Computed values

[DFT (r2SCAN)] MgOSc₄ (C2/c): plasma frequency = 1.63 eV, rms Fermi velocity = 1.52 ×10⁵ m/s, resistivity times mean free path = 31.0 ×10⁻¹⁶ Ω m², lowest plasma frequency = 1.37 eV, highest plasma frequency = 1.91 eV, resistivity times mean free path along best axis = 24.2 ×10⁻¹⁶ Ω m²
[r2SCAN+rVV10] AlS (R3̄m): mean electron effective mass = 0.49 electron masses